compound & space group & functional & remark & total magnetization [μB per formula unit] \\
\hline
Rh$_4$Cr & I4/m, #87 & MS-B86bl & - & 1.87 \\
CdNa$_2$SiO$_4$ & Pc, #7 & r²SCAN & - & 0.00 \\
Cu12Hg5BeIn12S30 & P1 & r2SCANh & - & 0.00 \\
BiBF$_6$ & P1, #1 & r²SCAN & - & 0.00 \\
SmSF & P4/nmm, #129 & PBEsol & other calculations of this phase find no net moment & 5.00 \\
RhMg$_2$Ca & Pnma, #62 & r²SCAN & - & 0.00 \\
Pd$_5$Co$_2$Fe$_3$ & C2/m, #12 & WC & another spin order may be lower & 14.48 \\
RuCoAs$_4$ & P2/m, #10 & r²SCAN & - & 0.00 \\
Al$_7$In$_8$AuCu$_{16}$S$_{32}$ & P-4, #81 & r2SCANh & the magnetic order is undecided & 2.00 \\
Tb₂AuGe₆ & No. 38 & r²SCAN & 4f moments left out & 0.00 \\
C$_{16}$H$_{14}$CoN$_4$O$_2$S$_2$ & P-1, #2 & r2SCAN+rVV10 & - & 0.00 \\
Pt$_3$Ni$_4$Co$_2$ & C2/m, #12 & r²SCAN & - & 7.79 \\
Mn5Fe2H13 & P-1 & r²SCAN & - & 0.00 \\
RuB$_4$ & Pmmn, #59 & r2SCAN+rVV10 & - & 0.00 \\
MnZr$_2$B$_6$ & Pbam, #55 & r²SCAN & - & 0.00 \\
PtCuKS$_3$ & P6$_3$/mcm, #193 & r²SCAN & - & 0.00 \\
Ru$_2$LaKO$_6$ & R32, #155 & r²SCAN & - & 4.0 \\
Ti5MoSb2 & I4/mcm & r²SCAN & - & 0.00 \\
In$_4$Sc$_6$Y$_2$Ba$_2$O$_3$ & I4mm, #107 & r²SCAN & the magnetic order is undecided & 0.92 \\
AuLiS & Fddd, #70 & PBE & - & 0.00 \\
Li$_3$BO & R-3m, #166 & r²SCAN & - & 0.00 \\
VMnCsSe$_4$ & I-4, #82 & r²SCAN & - & 0.00 \\
AlCuNi & P-3m1, #164 & r²SCAN & - & 0.00 \\
Sc$_2$SrO$_4$ & Cmcm, #63 & r2SCANh & - & 0.00 \\